Calculated properties

trigonal Y2ZrRh3 (#164); DFT-r2SCAN; interband ε_2 at 3 eV 10; interband ε_2 at 5 eV 9.6
rhombohedral InAlCr2O6 (#146); DFT-HSE06; maximum absolute site-projected moment within Cr spheres 2.50 μ_B
orthorhombic ZrFeB4 (#65); r2SCAN + spin-orbit coupling; anisotropy constant K 0.29 MJ/m³; magnetic anisotropy energy (MAE) 0.096 meV per magnetic atom
sulvanite-type copper vanadium telluride (#215), substitutional N on the Te site; DFT-HSE06; (0/-1) thermodynamic transition level above the valence band edge 0.06 eV; (0/-1) thermodynamic transition level below the conduction band edge 1.03 eV
monoclinic Ti2Pt2SnSi (#6), substitutional C on the Si site, Wyckoff 1a (0.25, 0, 0.24), at the chemical potential limit that most favors the defect; r2SCAN with HSE06 band edges; energy of defect formation with the Fermi level at the gap centre 4.70 eV
α-oxygen (#12), under an applied pressure of 4.5 GPa; rVV10; cell length a 3.760 Å; cell length b 4.752 Å; cell length c 3.026 Å; ρ 2.113 g cm⁻³; vs observed: O2 (α, C2/m) at ambient pressure: density 1538 kg/m³
monoclinic In3BN2P2 (#6); DFT-r2SCAN; atomic volume 16.8 Å³/atom
tetragonal NbW7 (#123); DFT-r2SCAN; cell length a 4.502 Å; cell length c 6.358 Å; ρ 17.78 g cm⁻³; average distance from each atom to its closest neighbor 2.752 Å; shortest bond length from W to its first coordination sphere 2.748 Å; maximum first-shell W–neighbour separation r_max 2.763 Å